DFT results

a fit to the RPA's screening (on r2SCAN's bands) predicts that ordered Ga0.125Al0.875Sb (F-43m, No. 216) has an inverse screening length of 1.13 Å⁻¹.

a fit to the RPA's screening (on r2SCAN's bands) gives BeSiAs2 (P-4m2) an inverse screening length of 1.25 Å⁻¹.

a fit to the RPA's screening (on r2SCAN's bands) predicts that Tl2CuAsO4 (P21) has an inverse screening length of 1.25 Å⁻¹.

a fit to the RPA's screening (on r2SCAN's bands) gives KTl2LaS3 (P21/m, No. 11) an inverse screening length of 1.16 Å⁻¹.